First-principles data

Within r2SCAN+rVV10, hexagonal AsBaLi (P-6m2) (temperature: 300 K) is found to have a frequency at 50% cumulative lattice thermal conductivity for 100 nm grains of 69 cm-1 and a frequency at 90% cumulative lattice thermal conductivity for 100 nm grains of 112 cm-1.

Within r2SCAN meta-GGA, monoclinic Cs2K2O4Ru (C2/m) (temperature: 300 K) is found to have a frequency at 50% cumulative lattice thermal conductivity for 100 nm grains of 41 cm-1 and a frequency at 90% cumulative lattice thermal conductivity for 100 nm grains of 223 cm-1.

Within r2SCAN+U, orthorhombic Co3O12P3Sr (Imma) (temperature: 600 K) is found to have a frequency at 50% cumulative lattice thermal conductivity for 100 nm grains of 75 cm-1 and a frequency at 90% cumulative lattice thermal conductivity for 100 nm grains of 338 cm-1.

BaPtF (R-3m) (at 600 K) was studied in r2SCAN meta-GGA, where its frequency at 50% cumulative lattice thermal conductivity for 100 nm grains equals 54 cm-1 and its frequency at 90% cumulative lattice thermal conductivity for 100 nm grains equals 108 cm-1.

Within r2SCAN meta-GGA, trigonal Mg2O3Zn (P-3m1) (temperature: 600 K) is found to have a frequency at 50% cumulative lattice thermal conductivity for 100 nm grains of 210 cm-1 and a frequency at 90% cumulative lattice thermal conductivity for 100 nm grains of 424 cm-1.

Within r2SCAN meta-GGA, triclinic Cu2O4P (P-1) (temperature: 300 K) is found to have a frequency at 90% cumulative lattice thermal conductivity for 100 nm grains of 259 cm-1.

monoclinic CuO3Se (P21/c) (temperature: 600 K) was studied in r2SCAN+rVV10, where its frequency at 50% cumulative lattice thermal conductivity for 100 nm grains equals 55 cm-1 and its frequency at 90% cumulative lattice thermal conductivity for 100 nm grains equals 212 cm-1.

tetragonal Co2O6Te (P42/mnm) (temperature: 600 K) was studied in r2SCAN+U, where its frequency at 50% cumulative lattice thermal conductivity for 100 nm grains equals 143 cm-1 and its frequency at 90% cumulative lattice thermal conductivity for 100 nm grains equals 311 cm-1.

E-type Ho2O7Si2 (Pnma) (temperature: 300 K) was studied in r2SCAN meta-GGA, where its frequency at 50% cumulative lattice thermal conductivity for 100 nm grains equals 66 cm-1 and its frequency at 90% cumulative lattice thermal conductivity for 100 nm grains equals 169 cm-1.

Within r2SCAN+rVV10, BaCa2Te3 (P-3m1) (at 300 K) is found to have a frequency at 50% cumulative lattice thermal conductivity for 100 nm grains of 60 cm-1 and a frequency at 90% cumulative lattice thermal conductivity for 100 nm grains of 95 cm-1.

Within r2SCAN meta-GGA, monoclinic B2Ba2CaO6 (C2/m) (temperature: 600 K) is found to have a frequency at 50% cumulative lattice thermal conductivity for 100 nm grains of 63 cm-1 and a frequency at 90% cumulative lattice thermal conductivity for 100 nm grains of 278 cm-1.

cubic HfOS (P213) (temperature: 300 K) was studied in r2SCAN meta-GGA, where its frequency at 50% cumulative lattice thermal conductivity for 100 nm grains equals 76 cm-1 and its frequency at 90% cumulative lattice thermal conductivity for 100 nm grains equals 173 cm-1.